C8H6Br2I3S6 [Cmcm] | r2SCAN+rVV10 | average QTAIM atomic volume of C 10.1 Å3 | average QTAIM atomic volume of H 6.7 Å3 | average QTAIM atomic volume of S 24.0 Å3 | average QTAIM atomic volume of I 47.2 Å3 | average QTAIM atomic volume of Br 31.8 Å3
KPdPaSe3 [Cmcm] | r2SCAN+rVV10 | convex hull distance ΔE_hull 0.0 meV/atom | atomization energy per atom 4.80 eV per atom | ρ_calc 6.65 g/cm^3 | formation energy with SOC -1.414 eV per atom